{"formula": "rock-salt YTe", "case": "start: PBEsol", "xc": "G₀W₀@PBEsol", "lifetime of electrons at 2 eV by G0W0 from PBEsol [fs]": 2.8, "inelastic mean free path of electrons at 2 eV by G0W0 from PBEsol [nm]": 1.4, "inelastic mean free path of electrons at 5 eV by G0W0 from PBEsol [nm]": 0.7}
{"formula": "Mn₂CoNi", "sg": "Fm3̄m", "xc": "G₀W₀@PBEsol", "lifetime of electrons at 2 eV by G0W0 from PBEsol [fs]": 4.2, "inelastic mean free path of electrons at 2 eV by G0W0 from PBEsol [nm]": 1.5, "inelastic mean free path of electrons at 5 eV by G0W0 from PBEsol [nm]": 0.9, "lifetime of holes at 2 eV by G0W0 from PBEsol [fs]": 4.4, "inelastic mean free path of holes at 2 eV by G0W0 from PBEsol [nm]": 0.8, "ratio of majority to minority electrons' paths at 2 eV by G0W0 from PBEsol": 13.9}